Simulation summary

Compound; Space group; Case; Theory; Remark; Result
PbCoIO6; P312; -; r²SCAN+rVV10; -; computed electronic band gap 1.64 eV
La2Os2I; P63/mmc; -; r²SCAN; -; "crystal density 8.92 g/cm^3; E_coh per atom 5.78 eV per atom; Fermi-level density of states 1.20 per eV per atom"
SnGe4Te5; R3m; -; PBEsol, quasi-harmonic to first order; -; "average linear thermal expansion coefficient at room temperature (PBEsol) 11.2 ×10⁻⁶ K⁻¹; average α_L (PBEsol, 300–1000 K) 11.3 ×10⁻⁶ K⁻¹; thermodynamic Gruneisen parameter γ_th from PBEsol at room temperature 0.96"
GaAlN2; P3m1; +1% biaxial strain in the (0001) plane; rSCAN; -; computed electronic band gap 3.34 eV
Zr2Be3Si; P-6m2; -; r²SCAN; -; computed electronic band gap 0.00 eV
CrOBr; Pmmn; -; r²SCAN+rVV10; -; "crystal density 4.73 g/cm^3; energy relative to competing phases 63 meV/atom; E_coh per atom 4.49 eV per atom"
UOs; Pmma; -; r²SCAN; -; "crystal density 19.99 g/cm^3; E_coh per atom 6.96 eV per atom; Fermi-level density of states 0.46 per eV per atom"
YZrSb; I4/mmm; -; r²SCAN+rVV10; the magnetic order is undecided; total magnetic moment per atom 0.11 μB/atom